r2SCAN gives the (212) surface of ZrAuAl2 (space group P4/mmm) a work function of 4.1 eV.

HSE06 gives Mn2Cd2SSe3 (space group R3m) (remark: not the ground state) a largest spin moment on one atom of 4.656 μB.

r2SCAN predicts that the (01-12) facet of Ba3Ru2O9 (space group R-3c) (terminated by O over BaO) has a work function of 4.8 eV.

r2SCAN+U gives KMoO(PO4)Cl (space group P4/nmm) (remark: elastically unstable) an elastic constant (C11) of 211 GPa, an elastic constant (C12) of 23.7 GPa, an elastic constant (C13) of 13.3 GPa, an elastic constant (C33) of 53.4 GPa, an elastic constant (C44) of -1.1 GPa and an elastic constant (C66) of 24.2 GPa.

r2SCAN predicts that Zn3GaRhO6 (space group R3m) (at 300 K) has a lattice thermal conductivity (a) of 39 W/(m K), a lattice thermal conductivity (b) of 39 W/(m K) and a lattice thermal conductivity (c) of 13 W/(m K).

PBEsol gives BaAgF6 (space group C2/m) a volume of 15 Å³/atom.

HSEsol predicts that Cd3ZnSe4 (space group P-43m) has a volume of 26 Å³/atom.

r2SCAN gives MgMoB4 (space group Immm) a unscreened plasma energy of free electrons of 3.99 eV, a least unscreened plasma energy over polarisations of 2.74 eV, a plasmonic quality −ε1/ε2 at 633 nm of 0.11, a sunlight absorbed by an opaque piece of 46 %, a daylight through a 10 nm film of 42 % and a width of hyperbolic range of 0.00 eV.

r2SCAN gives BaPb2BrF5 (space group P4/nmm) a mean Bader basin volume (Ba) of 22.8 Å³, a mean Bader basin volume (Pb) of 22.4 Å³, a mean Bader basin volume (Br) of 37.1 Å³ and a mean Bader basin volume (F) of 13.6 Å³.

r2SCAN predicts that Ca4CrCo2C5 (space group C2/m) has a resistivity times mean free path along worst axis of 207 ×10⁻¹⁶ Ω m².

HSE06+SOC gives conduction electrons in Y2GeO4(CO3) (space group P-1) a highest power factor over relaxation time (300 K) of 3.1 ×10¹⁰ W/(m K² s), a highest power factor over relaxation time (600 K) of 8.5 ×10¹⁰ W/(m K² s) and a highest power factor over relaxation time (900 K) of 14 ×10¹⁰ W/(m K² s).

r2SCAN predicts that La2CuPdO6 (space group R-3) has a density of 7.41 g/cm³.

r2SCAN gives Pd5Ag2Bi (space group I4/mmm) (remark: metallic, and in good metals electrons carry most of the heat) a bulk over shear modulus of 3.73, a longitudinal sound speed of 4.00 km/s, a transverse sound speed of 1.78 km/s, a mean sound speed of 2.01 km/s, a Debye temperature of 234 K and a minimum lattice thermal conductivity of 0.65 W/(m K).

PBEsol gives the (110) surface of SrCaAuAg (space group F-43m) (10.5 Å film) a surface energy of 0.6 J/m2.

r2SCAN predicts that NbZnAl2 (space group P4/mmm) has a field gradient Vzz (Nb) of -0.89 ×10²¹ V/m², a field gradient's asymmetry (Nb) of 0.00, a quadrupole coupling size (Nb) of 6.85 MHz, a highest NQR line (Nb) of 1.14 MHz, a field gradient Vzz (Zn) of 3.93 ×10²¹ V/m² and a field gradient's asymmetry (Zn) of 0.00.

r2SCAN predicts that BeAlSiO4(OH) (space group P2_1/c) has an electron Frohlich coupling of 1.67, an electron polaron binding of 185 meV, an electron polaron mass of 0.66 m_e, a hole Frohlich coupling of 5.65 and a mean longitudinal polar phonon of 108 meV.